Calculated properties

We ran PET-MAD, harmonic, on a structure that the potential relaxed and DFT didn't on Ta3InN6 [C2/m] and found that its minimum optical mode frequency at Γ from a machine-learning force field (MLFF, imaginary modes negative) is 19 cm^-1, its highest zone-centre mode wavenumber from an ML force field neglecting LO/TO splitting is 912 cm^-1, its phonon ω_min over cell-doubling q (ML potential, < 0 if imaginary) is 9 cm^-1, its most negative phonon frequency (MLIP, 0 if no imaginary modes) is 0 cm^-1, its phonon ω_max (MLIP) is 966 cm^-1 and its first moment of the normalised phonon DOS from a machine-learned potential is 380 cm^-1. When Bi3Al2Ga2Sb [C2] is calculated with PET-MAD-S 1.6 (machine-learned potential), the heat of formation is -0.07 eV/atom. When NbMg [Cmme] is calculated with r2SCAN, the net spin moment is 0.00 Bohr magnetons per atom. When N vacancy in LiSi2N3 [Cmc21] (site 4a at 0 0.23 0.57, in the growth that favours it most) is calculated with r2SCAN with HSE06 band edges (remark: further charges may be stable), the energy of defect formation with the Fermi level at the gap centre is 2.19 eV. We ran r2SCAN on Al2BaSi2 [I4/mmm] and found that its density of states at the Fermi level is 0.29 per eV per atom. When Fe3Si [Pm-3m] is calculated with r2SCAN, the single-crystal elastic constant C11 is 217 GPa, the single-crystal elastic constant C12 is 144 GPa and the single-crystal elastic constant C44 is 131 GPa. When elpasolite UNaCs2Cl6 is calculated with r2SCAN+U, the energy above hull (E_hull) is 0.0 meV per atom and the density is 3.72 g/cm3. When Sc3Mo4 [I4/mmm] is calculated with r2SCAN, the heat of formation is 0.04 eV/atom.